Calculated properties

We ran r2SCAN meta-GGA on Y2AsN [Pnma] and found that its unit cell volume is 326.1 Å³ and its number of formula units Z is 4.
When monoclinic ordered SnGe0.5Si1.5N4 [Pm, #6] is calculated with MACE-MPA-0 (machine-learned potential), the unit cell volume (14 atoms) is 178.9 Å³ and the volume per atom is 12.78 Å³.
We ran SevenNet-0 (machine-learned potential) on tetragonal Fe5Si [P4/mmm, #123] (remark: doubtful: it relaxed to a cell whose proportions differ from the given one's by over 8%) and found that its unit cell volume is 68.95 Å³, its number of atoms in the cell is 6 and its volume per atom is 11.49 Å³.
When orthorhombic MoNi3 [Pmmm, #47] is calculated with DFT (PBEsol), the unit cell volume (4 atoms) is 46.19 Å³.
When tetragonal YPd2Si2 [I4/mmm, #139] is calculated with DFT (PBE), the unit cell volume is 172.5 Å³ and the number of formula units Z is 2.
When KNi2AlO6 [P-31m] is calculated with r²SCAN+rVV10, the unit cell volume is 127.9 Å³ and the number of formula units Z is 1.
We ran r²SCAN+U on orthorhombic MoO2 (molybdenum dioxide) [Pnma, #62] and found that its unit cell volume (Z = 12) is 428.8 Å³.
When tetragonal MgAg2Sn [P4/mmm, #123] is calculated with LAK, the unit cell volume (4 atoms) is 83.87 Å³.
When InGaSeTe [Fmmm] is calculated with DFT (PBEsol), the unit cell volume is 878.4 Å³ and the number of atoms in the cell is 32.
We ran DFT (PBEsol) on monoclinic PdNi5 [P2/m, #10] and found that its unit cell volume (6 atoms) is 67.09 Å³ and its volume per atom is 11.18 Å³.
We ran HSE06 hybrid DFT on orthorhombic B4AsP3 [Pmn2_1, #31] and found that its unit cell volume is 192.6 Å³ and its number of atoms in the cell is 16.
We ran r2SCAN meta-GGA on tetragonal K4TeO5 [I4, #79] and found that its unit cell volume is 357.2 Å³ and its number of atoms in the cell is 20.
We ran PET-OMat-S (machine-learned potential) on InGa2AlP4 [Pm] and found that its unit cell volume is 177.7 Å³ and its number of formula units Z is 1.
When TaMn2 Laves phase is calculated with r2SCAN meta-GGA, the unit cell volume is 171.0 Å³ and the number of formula units Z is 4.
When orthorhombic TiMoNiCo5 [Pmm2, #25] is calculated with PET-OMat-S (machine-learned potential), the unit cell volume (Z = 1) is 93.63 Å³.
When trigonal Ge5SnS5Se [P3m1, #156] is calculated with DFT (PBEsol), the unit cell volume is 244.8 Å³ and the number of formula units Z is 1.
We ran WC on tetragonal ordered LaNiSn0.5Si0.5As [P4mm, #99] and found that its unit cell volume is 168.9 Å³ and its number of atoms in the cell is 8.
We ran WC on rhombohedral CdInPSe [R3m, #160] and found that its unit cell volume (hexagonal axes, 12 atoms) is 324.4 Å³.
When cubic Rb2MnI6 [Fm-3m, #225] is calculated with PET-OMat-S (machine-learned potential), the unit cell volume is 1515 Å³ and the number of formula units Z is 4.
We ran DFT (PBEsol) on cubic RhAuCuZn [F-43m, #216] and found that its unit cell volume (16 atoms) is 217.8 Å³.
When orthorhombic SnBr2 (tin(II) bromide) [Pnma, #62] is calculated with rev-vdW-DF2, the unit cell volume is 371.8 Å³ and the number of formula units Z is 4.
We ran DFT (PBEsol) on monoclinic Ag2CdSnSe3Te [Cm, #8] and found that its unit cell volume (Z = 2) is 456.6 Å³.
When orthorhombic SmV2Fe10 [Immm, #71] is calculated with DFT (PBE), the unit cell volume is 338.8 Å³ and the number of atoms in the cell is 26.
We ran r²SCAN+U on tetragonal CrTiSbO6 [P4_2nm, #102] and found that its unit cell volume (18 atoms) is 192.8 Å³ and its volume per atom is 10.71 Å³.